Ca2In3Sn3 intermetallic [Pmmm, orthorhombic] by r2SCAN meta-GGA -> formation energy -0.40 eV atom⁻¹
CuV2O6 [P-1], (011) surface, ending in O over V by r2SCAN meta-GGA -> isotropic surface stress f (tensile positive) -0.1 N/m